formula; space group; system; theory; result
ZnInAlTeSe3; #1; -; r2SCAN+rVV10; "S_vib at 50 K 39.2 J/(mol K); S_vib at 100 K 101.5 J/(mol K); S_vib at 200 K 196.0 J/(mol K); S_vib at 298 K 259.0 J/(mol K); S_vib at 600 K 377.3 J/(mol K); S_vib at 1000 K 465.5 J/(mol K)"
Pt9Zn2In; #123; -; r²SCAN; "distance to the convex hull 6 meV atom⁻¹; atomization energy per atom 5.09 eV/atom; density of states at the Fermi energy 0.79 per eV per atom; bare electronic specific heat coefficient γ 22.2 mJ/(mol K²); D_calc 18.17 g/cm³; formation energy per atom including spin-orbit coupling -0.350 eV/atom"
MgPdAu; #63; -; r²SCAN; "distance to the convex hull 35 meV atom⁻¹; atomization energy per atom 3.64 eV/atom; density of states at the Fermi energy 0.26 per eV per atom; bare electronic specific heat coefficient γ 1.83 mJ/(mol K²); D_calc 11.06 g/cm³; formation energy per atom including spin-orbit coupling -0.566 eV/atom"
FeP2O7; P21/m; -; r2SCAN+U; "S_vib at 50 K 15 J/(mol K); S_vib at 100 K 50 J/(mol K); S_vib at 200 K 122 J/(mol K); S_vib at 298 K 182 J/(mol K); S_vib at 600 K 318 J/(mol K); S_vib at 1000 K 434 J/(mol K)"
calcium amide (Ca(NH2)2); #14; -; r²SCAN; "CV at 50 K 14.0 J/(mol K); CV at 100 K 41.3 J/(mol K); CV at 200 K 79.8 J/(mol K); CV at 298 K 99.4 J/(mol K); CV at 600 K 123.9 J/(mol K); CV at 1000 K 138.6 J/(mol K)"
TiAuIn2; #123; -1.2% uniaxial strain along [001]; PBEsol+DMFT; Sommerfeld coefficient γ 6.116 mJ/(mol K²)
BaAg2VS4; #23; (010) face, 3.5 Å film; PBEsol+DMFT; Sommerfeld coefficient γ 22.824 mJ/(mol K²)
V2Pt2S6TeSe; #8; -; PBEsol+DMFT; Sommerfeld coefficient γ 47.03 mJ/(mol K²)